Simulation summary

With r2SCAN+rVV10, we obtain for stannous oxide [Pca21] an energy above the hull (EAH) of 59 meV atom⁻¹, an E_coh of 4.56 eV per atom, a calculated density of 5.88 g/cm3 and a formation energy with SOC of -1.394 eV per atom. When SnO (P4/nmm) is measured, the cohesive energy is 837.1 kJ/mol (standard enthalpy of atomisation at 298 K), the density is 6.45 g/cm³ (given as specific gravity) and the formation enthalpy is -286 kJ/mol (298 K).
With r2SCAN+rVV10 with HSE06 band edges, we obtain for a F atom occupying an O lattice site in α-platinum(IV) oxide [P63mc] (crystallographic site 2a located at 0, 0, 0.11) a photoluminescence linewidth at 300 K for recombination of a conduction-band electron with the defect in charge state +1 of 0.35 eV.
Calculations on Cs2VPoSe2 [C2/m] with r2SCAN+rVV10 yield an energy above the hull (EAH) of 60 meV atom⁻¹, an E_coh of 3.48 eV per atom, a calculated density of 4.80 g/cm3 and a formation energy with SOC of -1.069 eV per atom.
Calculations on PdUS4 [P2/m] with r2SCAN+rVV10 yield an atomic volume of 21.8 Å^3/atom.
With DFT-r2SCAN, we obtain for Y4MgAuZn2 [R-3m] a wavelength of the reflectance dip of 670 nm and a R_min at the reflectivity dip of 48 %.
With DFT-r2SCAN, we obtain for Sc4AsS3 [Cmmm] an imaginary part of the interband dielectric function at 0.5 eV of 16, an imaginary part of the interband dielectric function at 0.75 eV of 4.5, an imaginary part of the interband dielectric function at 1 eV of 2.4, an imaginary part of the interband dielectric function at 1.25 eV of 1.9, an imaginary part of the interband dielectric function at 1.5 eV of 1.8 and an imaginary part of the interband dielectric function at 2 eV of 2.2.
With DFT-r2SCAN, we obtain for CaPuO2(SeO3)2 [P-1] an electron band mass of 34.00 m0.
With DFT-r2SCAN, we obtain for Te in place of Si at the interface of MoSi2(110) on Si(001) (1.12×10¹⁴ per cm²) (remark: the reference site may not be converged; an idealized interface; this method failed its lab check) a ΔE_seg (bulk Si → interface) of -2.04 eV, an interfacial segregation energy relative to bulk MoSi2 of -3.10 eV and a ΔE for impurity transfer (bulk Si → bulk MoSi2) of 1.06 eV.